## orthorhombic RbLaF4 (Pnma)
DFT (r2SCAN) results
phonon entropy at 50 K: 17.4 J/(mol K)
phonon entropy at 100 K: 55.8 J/(mol K)
phonon entropy at 200 K: 127.8 J/(mol K)
phonon entropy at 298 K: 180.0 J/(mol K)
phonon entropy at 600 K: 279.6 J/(mol K)
phonon entropy at 1000 K: 354.6 J/(mol K)

## triclinic LuV2O6 (P-1)
r2SCAN+U results
phonon entropy at 50 K: 9.9 J/(mol K)
phonon entropy at 100 K: 38.7 J/(mol K)
phonon entropy at 200 K: 105.3 J/(mol K)
phonon entropy at 298 K: 163.8 J/(mol K)
phonon entropy at 600 K: 295.2 J/(mol K)
phonon entropy at 1000 K: 403.2 J/(mol K)

## monoclinic La2O2(SO4) (C2/c)
DFT (r2SCAN) results
phonon entropy at 50 K: 15.3 J/(mol K)
phonon entropy at 100 K: 54.0 J/(mol K)
phonon entropy at 200 K: 127.8 J/(mol K)
phonon entropy at 298 K: 187.2 J/(mol K)
phonon entropy at 600 K: 315.0 J/(mol K)
phonon entropy at 1000 K: 422.1 J/(mol K)

## Mg2Cr3TiS8 (R-3m)
DFT (r2SCAN) results
phonon entropy at 50 K: 20 J/(mol K)
phonon entropy at 100 K: 81 J/(mol K)
phonon entropy at 200 K: 225 J/(mol K)
phonon entropy at 298 K: 342 J/(mol K)
phonon entropy at 600 K: 568 J/(mol K)
phonon entropy at 1000 K: 743 J/(mol K)

## A-site-ordered perovskite GdCu3Fe4O12
r2SCAN+U results
phonon entropy at 50 K: 16 J/(mol K)
phonon entropy at 100 K: 74 J/(mol K)
phonon entropy at 200 K: 224 J/(mol K)
phonon entropy at 298 K: 360 J/(mol K)
phonon entropy at 600 K: 660 J/(mol K)
phonon entropy at 1000 K: 902 J/(mol K)

## orthorhombic Zn2AlO2N (Cmc2_1)
DFT (r2SCAN) results
phonon entropy at 50 K: 6.0 J/(mol K)
phonon entropy at 100 K: 25.2 J/(mol K)
phonon entropy at 200 K: 69.0 J/(mol K)
phonon entropy at 298 K: 107.4 J/(mol K)
phonon entropy at 600 K: 195.0 J/(mol K)
phonon entropy at 1000 K: 267.0 J/(mol K)

## NaHoNiWO6 (P21)
r2SCAN+U results
phonon entropy at 50 K: 12 J/(mol K)
phonon entropy at 100 K: 50 J/(mol K)
phonon entropy at 200 K: 132 J/(mol K)
phonon entropy at 298 K: 202 J/(mol K)
phonon entropy at 600 K: 353 J/(mol K)
phonon entropy at 1000 K: 475 J/(mol K)

## orthorhombic BaB5O7F3 (Cmc2_1)
DFT (r2SCAN) results
phonon entropy at 50 K: 24 J/(mol K)
phonon entropy at 100 K: 69 J/(mol K)
phonon entropy at 200 K: 154 J/(mol K)
phonon entropy at 298 K: 230 J/(mol K)
phonon entropy at 600 K: 422 J/(mol K)
phonon entropy at 1000 K: 600 J/(mol K)

## triclinic CuZn2(PO4)2 (P-1)
DFT (r2SCAN) results
phonon entropy at 50 K: 13 J/(mol K)
phonon entropy at 100 K: 55 J/(mol K)
phonon entropy at 200 K: 146 J/(mol K)
phonon entropy at 298 K: 222 J/(mol K)
phonon entropy at 600 K: 400 J/(mol K)
phonon entropy at 1000 K: 552 J/(mol K)

## orthorhombic Ca2GeO4 (Fddd)
DFT (r2SCAN) results
phonon entropy at 50 K: 7.0 J/(mol K)
phonon entropy at 100 K: 31.5 J/(mol K)
phonon entropy at 200 K: 88.9 J/(mol K)
phonon entropy at 298 K: 137.9 J/(mol K)
phonon entropy at 600 K: 242.9 J/(mol K)
phonon entropy at 1000 K: 328.3 J/(mol K)

## monoclinic Ba6ZnRu2O12 (C2/m)
DFT (r2SCAN) results
phonon entropy at 50 K: 48 J/(mol K)
phonon entropy at 100 K: 164 J/(mol K)
phonon entropy at 200 K: 378 J/(mol K)
phonon entropy at 298 K: 542 J/(mol K)
phonon entropy at 600 K: 876 J/(mol K)
phonon entropy at 1000 K: 1136 J/(mol K)

## trigonal SrVTeO6 (P312)
DFT (r2SCAN) results
phonon entropy at 50 K: 14.4 J/(mol K)
phonon entropy at 100 K: 48.6 J/(mol K)
phonon entropy at 200 K: 117.0 J/(mol K)
phonon entropy at 298 K: 176.4 J/(mol K)
phonon entropy at 600 K: 309.6 J/(mol K)
phonon entropy at 1000 K: 418.5 J/(mol K)